FeB-type hafnium monosilicide (Pnma) | MACE-MPA-0 (machine-learned potential) | cell volume V 136.2 Å³ | number of atoms in the cell 8 | volume per atom 17.02 Å³
YScAl2N4 (Pmmm) | r2SCAN+rVV10 | volume of the conventional unit cell 87.91 Å³ | number of formula units Z 1
Mn2OsVO6 (P1) | r2SCAN+U | unit cell volume 110.0 Å³ | number of atoms in the cell 10 | volume per atom 11.00 Å³
Cu2GaRhO4 (R-3m) | r2SCAN meta-GGA | unit-cell volume (hexagonal axes) 271.0 Å³ | number of atoms in the cell 24 | volume per atom 11.29 Å³
HoPdSb (Pnma) | r2SCAN meta-GGA | volume of the conventional unit cell (Z = 4) 261.5 Å³ | volume per atom 21.79 Å³
Gd3Pt4Al2Ge2 (Cmcm) | PBE+U | volume of the conventional unit cell (Z = 4) 899.8 Å³ | volume per atom 20.45 Å³
HgZnSe2 (P6_3mc) | MACE-MPA-0+D3(BJ) (machine-learned potential) | unit cell volume 207.7 Å³ | number of formula units Z 2
Fe7Ge (I4/mmm) | r2SCAN meta-GGA | unit-cell volume (16 atoms) 194.2 Å³